At the hybrid DFT (HSE06) level, Zr$_4$Al$_3$ (#191) shows a unit-cell volume of 137.2 Å³ and a number of atoms in the cell of 7.
At the PET-OMat-S (machine-learned potential) level, Hf$_3$RuC$_2$N$_2$ (#166) shows a unit-cell volume (hexagonal axes) of 274.5 Å³, a number of formula units Z of 3 and a volume per atom of 11.44 Å³.